Computed values

Formula, Space group, System, Method, Remark, Result
Sc3Ag3CrSe8, "R-3m, no. 166", -, HSE, -, average DOS within approximately ±0.4 eV of the Fermi level 0.333 states/eV per atom; spin polarisation in the vicinity of the Fermi level 9.99 %; maximum site-projected spin moment 3.150 μ_B
SrGe6N8, Imm2, holes, r2SCAN+SOC, -, 300 K Seebeck coefficient when doped to 1e+18 carriers per cubic centimeter 673 uV/K; 300 K Seebeck coefficient when doped to 1e+19 carriers per cubic centimeter 475 uV/K; 300 K Seebeck coefficient when doped to 1e+20 carriers per cubic centimeter 282 uV/K; 300 K Seebeck coefficient when doped to 1e+21 carriers per cubic centimeter 112 uV/K
OsAlP (101), "Aea2, no. 41", -, r2SCAN+rVV10, may be polar, γ_surf 1.80 J m⁻²
GaAs, -, (As_Ga + S_As) complex, HSE, -, net magnetic moment of the defect with charge +1 0 μ_B
Zr3Si2, "P4/mbm, no. 127", -, rev-vdW-DF2, -, magnetic moment per atom 0.00 Bohr magnetons per atom
Y3AlO6, "R-3, no. 148", T = 600 K, r²SCAN, -, upper cut-off frequency enclosing 50% of the integrated spectral thermal conductivity κ(ω) for 100 nm grains 80 cm⁻¹; upper cut-off frequency enclosing 90% of the integrated spectral thermal conductivity κ(ω) for 100 nm grains 208 cm⁻¹
WS8Cl6, "P-1, no. 2", -, r2SCAN+rVV10, -, electron effective mass at 11° from the b axis 8.3 mₑ; conduction-band effective mass at 11° from the a axis 9.2 mₑ
Nb2VIr, Ama2, -, r²SCAN, "metallic, and in good metals electrons carry most of the heat", ratio of bulk to shear moduli (K/G) 2.11; P-wave velocity VP 5.88 km/s; shear wave velocity 3.17 km/s; mean sound velocity vm 3.54 km/s; θD 419 K; minimum lattice thermal conductivity 1.1 W m-1 K-1
Sc4Se3SCl4, "Fmm2, no. 42", "(001)-plane biaxial strain: +2%, cell clamped out of plane", rVV10, -, lowest Γ-point phonon frequency excluding acoustic modes (imaginary reported as negative) 78.59 cm⁻¹
Sc4SeS5, "C2/m, no. 12", -, r²SCAN, -, volume 22.2 Å3/atom
HfTiV2N4, "Pmm2, no. 25", +1.6% strain applied along the [001] axis, GFN1-xTB (tight binding), -, ΔE vs. the undeformed cell 1.950 meV/atom; σ_uniaxial (tensile > 0) 3.437 GPa
YRhZn4, "F-43m, no. 216", -, PBEsol+DMFT, -, max. long-lived d moment (PM state) 0.000 μ_B; instantaneous d-shell moment (maximum over sites) 1.122 μ_B
C20H14CuO10, "P-1, no. 2", -, r2SCAN+rVV10, -, electron effective mass along [1−10] 4.0 mₑ
Ba2Mg(BO3)2, "R-3m, no. 166", -, r2SCAN shifted to the HSE06 gap, -, refractive index at 589 nm (E ⊥ c) 1.83; nc(589 nm) 1.74
ScSn2N3, "P-3m1, no. 164", -, HSE03, -, average DOS within approximately ±0.2 eV of the Fermi level 0.113 states/eV per atom
Mn(PO4)(OH), "P-1, no. 2", -, r2SCAN+U, -, formation energy relative to the convex hull 9 meV/atom; mass density 3.47 g cm⁻³
CaZr2Ir2, "I4/mmm, no. 139", +3% (001) biaxial strain, mBEEF, -, "average DOS within approximately ±0.2 eV of the Fermi level 0.758 states/eV per atom; ΔE vs. the undeformed cell 19.41 meV/atom; average in-plane normal stress (+ tensile, − compressive) 4.481 GPa"
Nb2VAuN, "P4/mmm, no. 123", -, r²SCAN, -, per-atom electron population of the occupied Nb(4d) states 4.1; centroid of the occupied Nb 4d PDOS (EF = 0) -2.82 eV; per-atom electron population of the occupied V(3d) states 3.7; centroid of the occupied V 3d PDOS (EF = 0) -2.21 eV; per-atom electron population of the occupied Au(5d) states 9.5; centroid of the occupied Au 5d PDOS (EF = 0) -5.46 eV
Y2OS2, P21/c, "Nd on Y's site, site 4e at 0.36 0.55 0.25, in the growth that favours it most", r2SCAN with HSE06 band edges, -, formation energy at the VBM for charge state +1 0.20 eV; formation energy at the VBM for charge state 0 0.29 eV
Rb2LiMnBr6, "P-3m1, no. 164", -, HSE, -, calculated single-spin-channel band gap 4.47 eV
CeS2Br2, "C2/m, no. 12", -, r2SCAN+rVV10, -, volume 29.9 Å3/atom
Ba2FeTeO6, I4/mmm, -, r2SCAN+U, -, splitting between the top valence band and the next same-spin band 1.34 eV
SrYSi, "I4/mmm, no. 139", -, BEEF-vdW, -, average DOS within approximately ±0.2 eV of the Fermi level 0.347 states/eV per atom
TaPt2 (110), "Cmcm, no. 63", "outermost layer Pt, subsurface Ta", r²SCAN, -, γ_surf 2.28 J m⁻²
CeCo2Br8, "C2/c, no. 15", -, r2SCAN+U+rVV10, -, formation energy from the elements -1.06 eV atom⁻¹
Ba5SbP2, I4/mcm, -, r2SCAN+rVV10, -, DOS at EF 0.090 per eV per atom
ZrSe5, "Cmcm, no. 63", -, HSE06+SOC, -, ratio of c-axis electrical conductivity to relaxation time at 300 K without doping 0.19 ×10¹⁸ per Ω m s; ratio of c-axis electrical conductivity to relaxation time at 600 K without doping 2.6 ×10¹⁸ per Ω m s; ratio of c-axis electrical conductivity to relaxation time at 900 K without doping 7.2 ×10¹⁸ per Ω m s
CsPbCl3, "I4/mcm, no. 140", -, DD-r2SCANH, -, calculated minimum direct band gap 4.052 eV
LaRhZnGe2, I-4m2, -, r²SCAN, -, volume 19.0 Å3/atom
Co2RhSn3, "Cmmm, no. 65", -, r²SCAN, -, Co-site μ_spin magnitude (incl. SOC) 1.25 μ_B
NaVTe2, "C2/m, no. 12", -, r2SCAN+rVV10, -, reflectance at 450 nm 33 %; reflectance at 550 nm 32 %; reflectance at 633 nm 28 %; reflectance at 650 nm 29 %
Co2Al2SiGe, "P4/nmm, no. 129", "superlattice, 2/2 stacking", GGA-PBEsol, -, mass density 5.627 g cm⁻³; average nearest-neighbor distance 2.415 Å; lattice constant a 3.830 Å; unit-cell edge length c 10.96 Å; average distance from Ge to its 10 nearest neighbors 2.602 Å; average distance from Si to its 10 nearest neighbors 2.570 Å